Computed values

| Compound | Space group | Functional | Energy above hull [meV/atom] | Cohesive energy [eV/atom] | Density [g/cm³] | Formation energy with spin-orbit coupling [eV/atom] |
|---|---|---|---|---|---|---|
| Mg2SrI6 | #12 | r2SCAN+rVV10 | 31 | 3.02 | 4.33 | -1.414 |